{"formula": "CoZrScSi2", "sg": "C2/m", "xc": "r²SCAN", "formation energy [eV/atom]": -0.86}
{"formula": "VCoSe4", "sg": "Cm", "xc": "r2SCAN+rVV10", "interband ε2 (0.5 eV)": 28, "interband ε2 (0.75 eV)": 10, "interband ε2 (1 eV)": 10, "interband ε2 (1.25 eV)": 13, "interband ε2 (1.5 eV)": 14, "interband ε2 (2 eV)": 16}
{"formula": "TiSb2–GaN(10-10) interface", "xc": "r2SCAN with HSE06 band edges", "remark": "this method failed its lab check", "electron barrier [eV]": 0.48, "hole barrier [eV]": 2.67}
{"formula": "ZnHfS3O12", "sg": "R3c", "xc": "r2SCAN + spin-orbit coupling", "valence spin splitting [meV]": 4, "conduction spin splitting [meV]": 0.00}
{"formula": "Yb3OSF5", "sg": "Pm", "xc": "r²SCAN", "volume [Å³/atom]": 13.4}
{"formula": "InAg7Sr2", "sg": "P-4m2", "xc": "r²SCAN", "unscreened plasma energy of free electrons [eV]": 4.76, "lowest plasmon [eV]": 7.70, "plasmonic quality −ε1/ε2 at 633 nm": 1.8, "sunlight absorbed by an opaque piece [%]": 23, "daylight through a 10 nm film [%]": 41, "width of hyperbolic range [eV]": 0.00}
{"formula": "Pm-3m YMg(100) on P4/nmm Ba2OTe(001)", "xc": "r2SCAN+rVV10", "shortest distance across [Å]": 3.33, "interface dipole [eV]": 1.16}
{"formula": "HfO2", "sg": "P4_2/nmc", "experiment": "HfO2 (phase not stated): Poisson's ratio 0.2", "xc": "GGA-PBEsol", "elastic constant C44 [GPa]": 30.18, "Poisson's ratio (Hill average)": 0.333}
{"formula": "ordered Zn0.5Hg0.5S", "sg": "P3m1", "xc": "HSE06", "calculated band gap [eV]": 1.25}
{"formula": "NiPaC2", "sg": "P4/nmm", "xc": "r²SCAN", "magnetic moment [μB/atom]": 0.00}
{"formula": "Cs2NaCaH5", "sg": "I4mm", "case": "(310) surface", "xc": "r2SCAN+rVV10", "surface energy [J/m2]": 0.33}
{"formula": "Zn5Ca2Ge", "sg": "Cmcm", "xc": "r²SCAN", "mean Bader basin volume (Ca) [Å³]": 14.1, "mean Bader basin volume (Zn) [Å³]": 19.0, "mean Bader basin volume (Ge) [Å³]": 30.4}
{"formula": "Ni5SiTe2", "sg": "I4/mmm", "xc": "r2SCAN+rVV10", "width of hyperbolic range [eV]": 0.00, "mean interband ε2 from 800 to 2500 nm": 32}
{"formula": "MgCl2·2H2O", "sg": "C2/m", "xc": "r2SCAN+rVV10", "calculated band gap [eV]": 6.09}
{"formula": "ZnSbS3", "sg": "C2/m", "xc": "HSE06+D3(BJ)", "remark": "doubtful: it relaxed to a cell whose proportions differ from the given one's by over 8%", "lowest optical phonon at the zone centre (negative if imaginary) [cm⁻¹]": 32.52}
{"formula": "Lu3Se2SF3", "sg": "R32", "xc": "r²SCAN", "density [g/cm³]": 8.441, "mean distance to the nearest neighbour [Å]": 2.465, "lattice constant a [Å]": 6.730, "lattice constant c [Å]": 11.62, "mean distance from the Lu site to its 3 nearest neighbours [Å]": 2.243}